Simulation summary

compound & space group & functional & result \\
\hline
AlGa$_3$O$_6$ & Cm & DFT-PBE & unit cell volume 215.5 Å³; number of formula units Z 2; volume per atom 10.77 Å³ \\
HfNb3C2As2 & P3m1 & DFT-r2SCAN & unit cell volume 117.4 Å³; number of formula units Z 1 \\
PbZnS$_2$ & P3m1 & DFT-PBEsol & unit cell volume 244.3 Å³; number of atoms in the cell 12; volume per atom 20.36 Å³ \\
V$_3$Ir$_2$Ga$_3$ & P$\bar{6}$2m & DFT-r2SCAN & volume of the unit cell (8 atoms) 116.8 Å³ \\
Al$_4$Sb$_3$As & P$\bar{4}$3m & MACE-MPA-0 (machine-learned potential) & unit-cell volume (8 atoms) 224.8 Å³; volume per atom 28.11 Å³ \\
Co$_2$Ru$_2$GaAl$_3$ & P4/nmm & DFT-r2SCAN & unit cell volume 198.1 Å³; number of formula units Z 2 \\
NaAgCl$_2$ & P4/mmm & PET-MAD-S 1.6 (machine-learned potential) & conventional cell volume 87.25 Å³; number of atoms in the cell 4 \\
Co$_2$Ir$_3$ & R$\bar{3}$m & DFT-r2SCAN & conventional cell volume (hexagonal axes) 196.3 Å³; number of atoms in the cell 15; volume per atom 13.09 Å³ \\